Calculated properties

Formula, Space group, Case, Functional, Remark, Acceptor ionization energy ΔE_A from the valence band edge [eV], "min(E_T − E_V, E_C − E_T) for the deepest defect level [eV]"
MgCdS2, P-4m2, Li on Mg's site, "r²SCAN, against HSE06's band edges", -, 0.78, 0.78
In3AlP4, P-43m, Si on P's site, "r²SCAN, against HSE06's band edges", -, 0.44, 0.44
2H-SiC, P63mc, Al on Si's site, a hydrogen-like model (on r²SCAN's band mass), a hydrogen-like estimate, 0.16, 0.16
chalcopyrite AgAlTe2, -, point defect V_{Ag}, a hydrogen-like model (on r²SCAN's band mass), a hydrogen-like estimate, 0.07, 0.07
Cd1 P1 Sb1 Sn1, Cc, point defect Pd_{Sn}, "r²SCAN+rVV10, against HSE06's band edges", -, 0.32, 0.26
M'-LuTaO4, P2/c, point defect Sr_{Lu}, "r²SCAN, against HSE06's band edges", -, 0.89, 0.89